Calculations on Al₅Ag₇Y (Imm2, #44) with DFT-r2SCAN yield a resistivity times mean free path along worst axis of 20.2 ×10⁻¹⁶ Ω m².
Calculations on Pmc2₁ AlInN₂(010) [wurtzite (10-10)] on a R-3 calcium stannate (0001) substrate with r2SCAN+rVV10 yield a work of separation of 1.11 J/m², a shortest distance across of 2.30 Å and an interface dipole of 3.22 eV.
Calculations on Cu8Zn3 (C2/m) with DFT-r2SCAN yield a colour CIELAB (L*) of 92, a colour CIELAB (a*) of 1, a colour CIELAB (b*) of 29 and a colour CIELAB (C*) of 29.
Calculations on MgBa₂SbO₆ (Fm-3m, #225) with DFT-r2SCAN yield a states at Fermi level with spin-orbit coupling of 0.52 per eV per atom.